crystal & symmetry & functional & d$_{min}$(Sr–first shell) [Å] & first-shell Sr bond distance (max.) [Å] \\
\hline
SrP$_3$ & No. 12 & r2SCAN & 3.039 & 3.499 \\